Simulation summary

LiCa6Mg4ScS12 (space group #5) was studied in r2SCAN, where its r2SCAN-calculated ε_inf equals 5.03.